Computed values

Formula & Symmetry & Case & Theory & Result \\
\hline
ZnAlAsS & R3m & at 600 K & r²SCAN & cubic-to-harmonic force ratio in percent at classical thermal displacements 24; percentage contribution of four-phonon processes to the scattering of heat-carrying phonons 20; percentage of κ_lat carried by phonon coherences 2 \\
full-Heusler Co2FeGe & - & at 300 K & r²SCAN & cubic-to-harmonic force ratio in percent at classical thermal displacements 15; percentage contribution of four-phonon processes to the scattering of heat-carrying phonons 17; percentage of κ_lat carried by phonon coherences 1 \\
AlGeO3 & P-31m & at 300 K & r²SCAN & cubic-to-harmonic force ratio in percent at classical thermal displacements 13; percentage contribution of four-phonon processes to the scattering of heat-carrying phonons 2; percentage of κ_lat carried by phonon coherences 1 \\
CoNOZn & P4/nmm & at 600 K & r²SCAN & cubic-to-harmonic force ratio in percent at classical thermal displacements 28; percentage contribution of four-phonon processes to the scattering of heat-carrying phonons 18; percentage of κ_lat carried by phonon coherences 4 \\
CdMg6O8Zn & P4/mmm & at 300 K & r²SCAN & cubic-to-harmonic force ratio in percent at classical thermal displacements 14; percentage contribution of four-phonon processes to the scattering of heat-carrying phonons 8 \\
BaCr2O14P4 & P-1 & at 300 K & r²SCAN+U & cubic-to-harmonic force ratio in percent at classical thermal displacements 12; percentage contribution of four-phonon processes to the scattering of heat-carrying phonons 9; percentage of κ_lat carried by phonon coherences 6 \\
As2MnSr2 & Ibam & at 300 K & r²SCAN+rVV10 & cubic-to-harmonic force ratio in percent at classical thermal displacements 18; percentage contribution of four-phonon processes to the scattering of heat-carrying phonons 7; percentage of κ_lat carried by phonon coherences 5 \\
elpasolite F6GaNaRb2 & - & at 300 K & r²SCAN & cubic-to-harmonic force ratio in percent at classical thermal displacements 23; percentage contribution of four-phonon processes to the scattering of heat-carrying phonons 17; percentage of κ_lat carried by phonon coherences 8 \\
MoB & I41/amd & at 300 K & r²SCAN & cubic-to-harmonic force ratio in percent at classical thermal displacements 11; percentage contribution of four-phonon processes to the scattering of heat-carrying phonons 2; percentage of κ_lat carried by phonon coherences 1 \\
Ga4MgMnSe8 & P-4 & at 600 K & r²SCAN+rVV10 & cubic-to-harmonic force ratio in percent at classical thermal displacements 25; percentage contribution of four-phonon processes to the scattering of heat-carrying phonons 15; percentage of κ_lat carried by phonon coherences 5 \\
CoGaAlO4 & P41 & at 600 K & r²SCAN+U & cubic-to-harmonic force ratio in percent at classical thermal displacements 20; percentage contribution of four-phonon processes to the scattering of heat-carrying phonons 5; percentage of κ_lat carried by phonon coherences 7 \\
half-Heusler TiIrSb & F-43m & at 300 K & r²SCAN & cubic-to-harmonic force ratio in percent at classical thermal displacements 14; percentage contribution of four-phonon processes to the scattering of heat-carrying phonons 4; percentage of κ_lat carried by phonon coherences 0.00 \\